According to r²SCAN, In2Se5 (space group I4/m) has a mean electron mass of 0.22 electron masses. At the r2SCAN+SOC level, hexagonal La2O3 (space group P-3m1) (+1.5% shear strain between [1-100] and [0001]) (remark: doubtful) shows a mean electron mass of 1.33 electron masses. At the r2SCAN+rVV10 level, C11H14O2S (space group P21) shows a mean electron mass of 1.90 electron masses. At the r²SCAN level, RbAg2TlSe2 (space group P-3m1) shows a mean electron mass of 0.08 electron masses. At the HSE level, Sr3Ga3Ge2TaO14 (space group P321) (+3% biaxial strain in the (0001) plane, other dimensions held) shows a mean electron mass of 0.41 electron masses. At the r²SCAN level, SrCa2WO6 (space group R-3) shows a mean electron mass of 1.50 electron masses. According to GGA-PBEsol, ordered Mg0.5Cd0.5S (space group P3m1) ((10-10)-plane biaxial strain: -1%) has a mean electron mass of 0.19 electron masses. According to MS1, La2H2Te2SeS (space group Pm) (remark: doubtful) has a mean electron mass of 1.63 electron masses.